Calculated properties

At the r²SCAN+rVV10 level, Ba2PdTiO5 (space group P4/mmm) shows a net moment of 0.00 μB/formula unit.
According to r²SCAN, K2Pd3O4 (space group R-3m) has a total magnetic moment of 0.00 μB per formula unit.
According to r²SCAN+rVV10, MoMnSb2 (space group P63/m) has a net moment of 0.00 μB per formula unit.
According to HSE06, scheelite-type lutetium orthovanadate (space group I41/a) has a total spin moment of 0.00 μB per formula unit.
At the r²SCAN+rVV10 level, Cs2Ba2NH3 (space group R-3m) shows a magnetic moment per formula unit of 0.00 μB.
At the r²SCAN level, Ac2IF5 (space group P-3m1) shows a magnetic moment per formula unit of 0.00 μB.
According to r²SCAN+rVV10, BaSr2RhBO2N (space group P4/nmm) has a net moment of 0.00 μB/formula unit.
According to r²SCAN, Ba2Zn2As2O (space group P-4m2) has a net moment per formula unit of 0.00 μB.
At the WC level, dimanganese phosphide (space group P-62m) shows a net moment of 3.27 μB per formula unit.
At the r²SCAN level, silver indium sulfide (space group P63mc) shows a total spin moment of 0.00 μB per formula unit.
According to r²SCAN, TaNiPt (space group Pmma) has a net magnetic moment of 0.00 μB/formula unit.
At the MS-B86bl level, HfFe5B2 (space group Immm) shows a total spin moment per formula unit of 9.98 μB.